Calculated properties

| Crystal | Theory | Hole Fröhlich coupling constant | Electron Fröhlich coupling constant |
|---|---|---|---|
| NiAs-type BaO | r²SCAN | 3.3 | 2.5 |